Computed values

r²SCAN gives Ra2Cd(PO4)(P2O7) (Imm2) a total m_s (with SOC) of 1.00 μB per formula unit.
r²SCAN gives K3CeTa2O9 (P-3m1) a total m_s (with SOC) of 1.00 μB per formula unit.
r²SCAN predicts that ScTa4Ru5 (No. 123) has a total m_s (with SOC) of 1.36 μB per formula unit.
r2SCAN+U predicts that Cs4U3Si4O17 (No. 8) has a total m_s (with SOC) of 3.75 μB per formula unit.
r2SCAN+rVV10 predicts that Y8PtP3Te4 (No. 166) has a total m_s (with SOC) of 0.66 μB per formula unit.